{"compound": "YbAu2", "space_group": "P6/mmm", "method": "PET-OMat-S (machine-learned potential)", "unit cell volume (Z = 1) [Å³]": 63.36}
{"compound": "tetragonal ZnAg2SbS4", "space_group": "I-4", "method": "r²SCAN", "cell volume [Å³]": 378.6, "number of atoms in the cell": 16}
{"compound": "hexagonal nickel germanide NiGe", "space_group": "P6/mmm", "method": "r²SCAN", "cell volume V (Z = 3) [Å³]": 83.45}
{"compound": "LuBi3Mo4N12", "space_group": "C2", "method": "HSE06", "volume of the unit cell [Å³]": 623.8, "number of formula units Z": 2}
{"compound": "rhombohedral W3TiS6Se2", "space_group": "R-3m", "method": "GGA-PBEsol", "unit-cell volume (hexagonal axes, Z = 3) [Å³]": 639.9}
{"compound": "orthorhombic strontium titanium lead oxide Sr2TiPbO6", "space_group": "Amm2", "method": "GGA-PBE", "volume of the unit cell [Å³]": 289.8, "number of formula units Z": 2}
{"compound": "trigonal Ru-Ni-Al compound RuNi2Al3", "space_group": "P-3m1", "method": "HISS", "conventional cell volume [Å³]": 72.60, "number of formula units Z": 1}
{"compound": "Sr2YIn3", "space_group": "Cmmm", "method": "r²SCAN", "cell volume V [Å³]": 740.2, "number of atoms in the cell": 24, "volume per atom [Å³]": 30.84}
{"compound": "rhombohedral In4HgSb4Se", "space_group": "R3m", "method": "r²SCAN", "conventional cell volume (hexagonal axes) [Å³]": 1028, "number of formula units Z": 3}
{"compound": "Ru2Y2O7 pyrochlore", "method": "r²SCAN", "unit-cell volume [Å³]": 1045, "number of atoms in the cell": 88}
{"compound": "rhombohedral cesium yttrium telluride CsYTe2", "space_group": "R3m", "method": "GGA-PBEsol", "volume of the unit cell (hexagonal axes, 12 atoms) [Å³]": 455.8}
{"compound": "tetragonal gold mercury indium selenide Au3Hg2In3Se8", "space_group": "P-4", "method": "PET-OMat-S (machine-learned potential)", "unit-cell volume (16 atoms) [Å³]": 466.6, "volume per atom [Å³]": 29.16}
{"compound": "orthorhombic Rh-Al compound RhAl3", "space_group": "Cmcm", "method": "PET-OMat-S (machine-learned potential)", "volume of the unit cell (16 atoms) [Å³]": 245.6}
{"compound": "monoclinic rhodium vanadium oxide RhVO4", "space_group": "P2_1", "method": "r2SCANh", "unit cell volume (Z = 2) [Å³]": 120.8, "volume per atom [Å³]": 10.07}
{"compound": "monoclinic Ba8O15", "space_group": "C2/m", "method": "r²SCAN", "volume of the conventional unit cell (Z = 2) [Å³]": 789.4}
{"compound": "monoclinic Ni3CoGe2Si2", "space_group": "Pm", "method": "GGA-PBE", "volume of the conventional unit cell (16 atoms) [Å³]": 205.5}
{"compound": "monoclinic silver zinc zirconium fluoride Ag2ZnZr2F14", "space_group": "C2/m", "method": "r²SCAN", "conventional cell volume [Å³]": 547.6, "number of atoms in the cell": 38}
{"compound": "Ni2SnSb", "space_group": "P-6m2", "method": "GGA-PBEsol", "unit cell volume (4 atoms) [Å³]": 66.90}
{"compound": "CuBr3", "space_group": "R-3m", "method": "r²SCAN", "volume of the unit cell (hexagonal axes) [Å³]": 315.7, "number of atoms in the cell": 12}
{"compound": "1T-PtS2", "space_group": "P-3m1", "method": "r2SCAN+rVV10", "cell volume V [Å³]": 56.04, "number of formula units Z": 1, "volume per atom [Å³]": 18.68}
{"compound": "rhombohedral NaPF4", "space_group": "R-3m", "method": "r²SCAN", "unit-cell volume (hexagonal axes, Z = 3) [Å³]": 212.7}
{"compound": "trigonal Lu2S2Te", "space_group": "P-3m1", "method": "r2SCANh", "conventional cell volume (Z = 1) [Å³]": 126.6, "volume per atom [Å³]": 25.32}
{"compound": "orthorhombic ordered Hf0.25Ti0.75N", "space_group": "Pmmm", "method": "GGA-PBEsol", "unit cell volume [Å³]": 79.17, "number of atoms in the cell": 8, "volume per atom [Å³]": 9.896}
{"compound": "orthorhombic zirconium manganese silicide ZrMnSi2", "space_group": "Immm", "method": "r²SCAN", "conventional cell volume [Å³]": 710.9, "number of atoms in the cell": 48}
{"compound": "orthorhombic rubidium indium telluride RbInTe", "space_group": "Cmcm", "method": "r²SCAN", "volume of the unit cell [Å³]": 476.5, "number of atoms in the cell": 12}
{"compound": "orthorhombic zinc tin oxide ZnSnO3", "space_group": "Pnma", "method": "r²SCAN", "unit cell volume (Z = 4) [Å³]": 221.2}
{"compound": "orthorhombic In4PAs3", "space_group": "Pmm2", "method": "GFN1-xTB (tight binding)", "cell volume V [Å³]": 221.3, "number of formula units Z": 1}
{"compound": "rhombohedral lanthanum yttrium aluminum oxide LaYAl2O6", "space_group": "R32", "method": "GGA-PBE", "conventional cell volume (hexagonal axes) [Å³]": 325.2, "number of formula units Z": 3}
{"compound": "tetragonal Al5N3P2", "space_group": "I4/mmm", "method": "GGA-PBEsol", "unit cell volume [Å³]": 236.5, "number of formula units Z": 2}
{"compound": "tetragonal Zr-Rh-Cu compound ZrRhCu2", "space_group": "I4/mmm", "method": "r²SCAN", "cell volume V [Å³]": 115.5, "number of formula units Z": 2, "volume per atom [Å³]": 14.44}
{"compound": "hexagonal Ni6Si2B", "space_group": "P-62m", "method": "r²SCAN", "cell volume V (9 atoms) [Å³]": 90.00}
{"compound": "hexagonal lutetium gallium scandium oxide Lu2GaScO6", "space_group": "P-6m2", "method": "LDA", "unit-cell volume (Z = 1) [Å³]": 121.3, "volume per atom [Å³]": 12.13}